* V2FeIr (P-3c1): r2SCAN volume of the conventional unit cell 317.3 Å³, number of formula units Z 6
* TlOCl (thallium(III) oxychloride) (Pmmn): LDA volume of the conventional unit cell (6 atoms) 119.8 Å³
* Ag1 As1 Cl6 Rb2 (Fm-3m): SCAN0 volume of the conventional unit cell 1085 Å³, number of formula units Z 4
* Au2 Cs1 Zn2 (I4/mmm): r²SCAN+rVV10 volume of the conventional unit cell 238.5 Å³, number of atoms in the cell 10
* Ge1 Mn2 P1 (Pmma): r2SCAN volume of the conventional unit cell 123.2 Å³, number of formula units Z 2, volume per atom 15.40 Å³
* LaAu2ZnCd (F222): HSE06 volume of the conventional unit cell 449.6 Å³, number of formula units Z 4
* Nb5Sn (Cmmm): HSE06 volume of the conventional unit cell 219.9 Å³, number of formula units Z 2
* Zn3InSi (Pm): r2SCAN volume of the conventional unit cell 1446 Å³, number of formula units Z 16
* Hf1 Si2 Ta1 (Pmmm): r2SCAN volume of the conventional unit cell 65.70 Å³, number of formula units Z 1
* Dy1 H1 O2 (P21/m): r2SCAN volume of the conventional unit cell (Z = 2) 89.00 Å³
* Al1 Co1 F6 Li1 (P42nm): r²SCAN+U volume of the conventional unit cell 185.0 Å³, number of atoms in the cell 18
* As1 Au1 Ca2 (R3m): r2SCAN volume of the conventional unit cell (hexagonal axes) 339.0 Å³, number of formula units Z 3
* TaB (I41/amd): r2SCAN volume of the conventional unit cell 179.7 Å³, number of formula units Z 8
* In1 S2 Te1 (R-3m): r²SCAN+rVV10 volume of the conventional unit cell (hexagonal axes) 301.9 Å³, number of atoms in the cell 12
* As1 Au1 Te1 (Pca21): r²SCAN+D4 volume of the conventional unit cell (Z = 4) 312.5 Å³, volume per atom 26.04 Å³
* MoTeSe (C2/m): r²SCAN+rVV10 volume of the conventional unit cell 284.3 Å³, number of formula units Z 4